Calculated properties

Mg on La's site in rhombohedral LaAlO3 [R-3c] was studied in r2SCAN with HSE06 band edges, where its transition level above valence band (0/-1) equals 0.80 eV and its transition level below conduction band (0/-1) equals 4.51 eV.
Ba₂LaCr₂TaO₈ [P4/mmm] was studied in DFT-HSE06, where its calculated least direct gap equals 1.08 eV and its calculated band gap with spin-orbit coupling equals 1.07 eV.
Within DFT-r2SCAN, LiSr₂TcH₆ [P3̄m1] is found to have an electron mass (in the ab plane) of 1.1 m_e and an electron mass (along c) of 1.7 m_e.
La2TaRu3 [R-3m] was studied in r2SCAN+rVV10, where its formation energy equals -0.2 eV per atom.
SrMg₂Au₂Pb₂ [R3̄m] (lattice fixed to that of SrMg₂Au₂Sn₂) was studied in DFT-PBEsol, where its calculated band gap equals 0.0 eV.
Within r2SCAN+rVV10, C₁₄H₁₈Ag₂I₄N₂ [P1̄] is found to have a field gradient Vzz (Ag) of -1.42 ×10²¹ V/m², a field gradient's asymmetry (Ag) of 0.82, a field gradient Vzz (N) of -1.80 ×10²¹ V/m², a field gradient's asymmetry (N) of 0.18, a quadrupole coupling size (N) of 0.889 MHz and a highest NQR line (N) of 0.708 MHz.
Within r2SCAN+rVV10, amorphous silicon lithium calcium oxide (Li/(Si+Li+Ca) = 0.2, Ca/(Si+Li+Ca) = 0.06) (remark: a learned potential made the glass) is found to have a harmonic heat capacity (500 K) of 1.04 J/(g K) and a harmonic heat capacity (600 K) of 1.10 J/(g K).
YBiTe3 [P21/m] (at 600 K) was studied in r2SCAN+rVV10, where its median speed (heat carriers along the best direction) equals 1.0 km/s and its median lifetime (heat carriers along the best direction) equals 8.5 ps.
The (11-20) surface of La2Lu3YMoSb2 [P-6m2] was studied in DFT-r2SCAN, where its work function equals 2.9 eV.
Within r2SCAN+rVV10, Te2SO7 [Pmn21] is found to have a mean on site force constant (Te) of 385 N/m, a mean on site force constant (S) of 1158 N/m and a mean on site force constant (O) of 290 N/m.
TiSi₃C₄ [P4̄m2] (at 16 gigapascals) was studied in DFT-PBEsol, where its lowest optical phonon at the zone centre (negative if imaginary) equals 164.8 cm⁻¹ and its lattice thermal conductivity along the c axis at 300 K equals 40.88 W/(m K).
TiGa₇ [Fm3̄m] (biaxial ε∥ = +1%, (001) plane) was studied in HSEsol, where its calculated band gap equals 0.0 eV.
ZrMoGaC [P3m1] was studied in MACE-MPA-0 (machine-learned potential) (remark: without LO-TO splitting), where its highest zone-center phonon equals 427 cm⁻¹.
Within HISS, Y₂Rh₆BC [Fm3̄m] is found to have a density of states within about 0.2 eV of the Fermi level of 0.335 states/eV per atom.
Sr₅Si₂P₆ [Pbam] (T = 600 K) was studied in r2SCAN+rVV10, where its median free path (heat carriers) equals 11 nm, its median speed (heat carriers) equals 2.5 km/s and its median lifetime (heat carriers) equals 4.1 ps.
Within r2SCAN+U, a randomly substituted solid solution of (Fe₀.₆₂₅Ga₀.₃₇₅)₂O₃ [R3̄c] is found to have a volume of 10 Å³ per atom.